Ba2HoCu3O6 [P4/mmm, no. 123] was studied in DFT-r2SCAN, where its density of states effective mass for electrons equals 2.3 m₀, its effective density of states in the conduction band at 300 K equals 8.9e+19 cm^-3, its splitting between the lowest CB and the next like-spin CB equals 0.00 eV, its hole eff. mass equals 3.1 m₀, its density of states effective mass of holes equals 9.2 m₀ and its valence-band effective DOS at 300 K equals 7e+20 cm^-3.
CaZn3In [Cmme] was studied in DFT-r2SCAN, where its EFG V_zz (Ca) equals 1.06 ×10²¹ V/m², its asymmetry parameter of the electric field gradient at Ca equals 0.18, its Ca quadrupolar coupling constant C_Q (absolute value) equals 1.05 MHz, its frequency of the uppermost Ca NQR line equals 0.224 MHz, its EFG V_zz (In) equals -5.40 ×10²¹ V/m² and its asymmetry parameter of the electric field gradient at In equals 0.43.
Au2BiAs [R-3m, no. 166] was studied in DFT-r2SCAN, where its unscreened plasma frequency equals 7.30 eV, its Fermi-surface rms average of v_F equals 10.5 ×10⁵ m/s, its product of resistivity and mean free path equals 10.3 ×10⁻¹⁶ Ω m², its plasma frequency along the direction where it is lowest equals 6.26 eV, its highest plasma frequency ω_p in any direction equals 7.76 eV and its product of bulk resistivity and mean free path (ρ_0λ) along the optimal axis equals 9.17 ×10⁻¹⁶ Ω m².
W2S5O [I4/mmm] was studied in DFT-HSE06, where its calculated bandgap equals 0.0 eV.
RbSrSiO3(OH) [P2_1, no. 4] was studied in DFT-r2SCAN, where its m_h* (2° from c) equals 1.6 m₀ and its m_h at 2° to the (100) plane normal equals 3.0 m₀.
Within r2SCAN+U, VSiO(PO4)2 [P4/ncc, no. 130] is found to have a calculated bandgap of 2.6 eV.
Within DFT-r2SCAN, LaRhCu [Imma] is found to have an EFG V_zz (La) of 4.57 ×10²¹ V/m², an asymmetry parameter of the electric field gradient at La of 0.46, a La quadrupolar coupling constant C_Q (absolute value) of 22.8 MHz, a frequency of the uppermost La NQR line of 4.77 MHz, an EFG V_zz (Rh) of -12.5 ×10²¹ V/m² and an asymmetry parameter of the electric field gradient at Rh of 0.90.
Co3PdN [Pm-3m] was studied in r2SCAN + SOC, where its spin part of the magnetisation equals 1.21 T.
Within r2SCAN+rVV10, C19H11BrN2O3 [P-1, no. 2] is found to have a Bader volume averaged over C sites of 9.8 Å³, a Bader volume averaged over H sites of 5.6 Å³, a Bader volume averaged over O sites of 14.9 Å³, a Bader volume averaged over N sites of 20.1 Å³ and a Bader volume averaged over Br sites of 38.6 Å³.
Cd3Zn5S8 [P3m1] was studied in DFT-PBEsol, where its softest optical mode frequency at q = 0 (negative if unstable) equals 24.32 cm-1.
Within DFT-r2SCAN, YSc3Rh2 [Pmc21] (remark: metallic, and in good metals electrons carry most of the heat) is found to have a Pugh's ductility index (B/G) of 5.79, a longitudinal wave speed c_L of 4.31 km/s, a transverse acoustic velocity of 1.61 km/s, a mean acoustic wave velocity of 1.83 km/s, a T_D of 198 K and a theoretical minimum κ_L of 0.55 W/m·K.
Within r2SCAN+rVV10, amorphous Ge8Se92 (remark: a learned potential made the glass) is found to have a high-frequency dielectric constant ε_∞ of 6.95 and a static relative permittivity of 8.40.